Simulation summary

crystal  system  method  remark  site-to-site standard deviation of the vertical transition level (0 → +1) relative to the valence band maximum [eV]  site-to-site standard deviation of the vertical transition level (-1 → 0) relative to the valence band maximum [eV]
glassy Al40O60  H-on-O substitution (HO)  HSE06  this method missed its lab check; a learned potential made the glass  0.66  0.28